{"compound": "HgMgSe2", "space_group": "Pmn2_1", "method": "HSEsol", "unit cell volume (8 atoms) [Å³]": 216.4}
{"compound": "Sc6S5", "space_group": "C2/m", "method": "r2SCAN meta-GGA", "volume of the conventional unit cell (22 atoms) [Å³]": 410.7}